DFT results

r2SCAN run on Pt3NiSi4 in P2_1/m, No. 11 finished: colour parameter L* = 72, CIELAB a* = -1, b* (CIELAB color) = -2, chroma C* = 2
r2SCAN run on In2Ti5N3 in R-3m finished: TCR at 300 K = 0.44 % per K, electrical resistivity at 77 K = 4.5 μΩ cm, 300 K resistivity of a 8 nm line along the most conductive of the three axes = 73 μΩ cm, current-weighted electron mean free path at 300 K = 3.7 nm, τ_Drude (300 K) = 9.9 fs, electron thermal conductivity k_e at 300 K (WF law) = 12 W/m·K
HSE06 + SOC run on BiAg2O3 in Pnn2, No. 34 finished: ratio of a-axis electrical conductivity to relaxation time at 900 K without doping = 0.00047 ×10¹⁸ per Ω m s, ratio of b-axis electrical conductivity to relaxation time at 900 K without doping = 0.0010 ×10¹⁸ per Ω m s, undoped electrical conductivity over relaxation time along the c axis at 900 K = 0.00064 ×10¹⁸ per Ω m s
r²SCAN + SOC run on AgLaTeS in R-3m, No. 166 finished: undoped conductivity σ divided by scattering time τ at 900 K = 0.00017 ×10¹⁸ per Ω m s